r²SCAN+rVV10 with HSE06 band edges predicts that a bcc Cr(100) contact to orthorhombic BaCl2(100) (remark: this method failed a lab check: a barrier's change between two metals on one substrate) has an electron barrier of 1.41 eV and a hole barrier of 4.84 eV.
r²SCAN+rVV10 with HSE06 band edges predicts that Fm-3m TiC(100) on Fm-3m MgO(100) (remark: this method failed a lab check: a barrier's change between two metals on one substrate) has an electron barrier of 3.27 eV and a hole barrier of 3.43 eV.
r²SCAN with HSE06 band edges predicts that a HfNi2Si2/AlN(10-10) Schottky junction (remark: this method failed its lab check) has an electron barrier of 2.11 eV and a hole barrier of 3.50 eV.
r²SCAN+rVV10 with HSE06 band edges predicts that a cubic CoSi2(110) contact to orthorhombic Al4CO4(110) (remark: this method failed a lab check: a barrier's change between two metals on one substrate) has an electron barrier of 2.25 eV and a hole barrier of 2.96 eV.